Cs4RhCuC4 (P-3m1) by PET-MAD-S 1.6 (machine-learned potential) → conventional cell volume 283.6 Å³, number of formula units Z 1
SrThF6 (R-3) by r²SCAN → conventional cell volume (hexagonal axes, Z = 3) 605.4 Å³, volume per atom 25.23 Å³
Ti2AgC (P-3m1) by r²SCAN → conventional cell volume (Z = 2) 113.8 Å³
trigonal potassium copper iridium hydride K₂CuIrH₆ (No. 164) by r²SCAN → conventional cell volume (Z = 1) 138.2 Å³
FeNi2 (Cmcm) by GGA-PBEsol → conventional cell volume 128.0 Å³, number of formula units Z 4
rhombohedral cerium barium tin oxide Ce₂BaSnO₆ (No. 146) by r²SCAN → conventional cell volume (hexagonal axes) 519.9 Å³, number of atoms in the cell 30, volume per atom 17.33 Å³
trigonal barium zirconium tin oxide Ba₃ZrSn₂O₉ (No. 164) by GGA-PBEsol → conventional cell volume (15 atoms) 212.8 Å³, volume per atom 14.19 Å³
BaSrGaAl (Amm2) by r²SCAN → conventional cell volume 279.8 Å³, number of formula units Z 2
monoclinic lithium scandium gold oxide LiSc₂AuO₄ (No. 12) by SevenNet-l3i5 (machine-learned potential) → conventional cell volume (Z = 2) 218.1 Å³, volume per atom 13.63 Å³
monoclinic Ag₂In₂GeO₆ (No. 12) by GGA-PBEsol → conventional cell volume (22 atoms) 320.5 Å³
Y2Zr3O9 (P1) by r²SCAN → conventional cell volume (Z = 2) 352.2 Å³
MoWB (P4/mbm) by MACE-MPA-0 (machine-learned potential) → conventional cell volume (12 atoms) 146.5 Å³, volume per atom 12.21 Å³